Ca6CuGa5 [Cmmm] / r²SCAN / ρλ figure of merit along the worst transport axis 16.5 ×10⁻¹⁶ Ω m²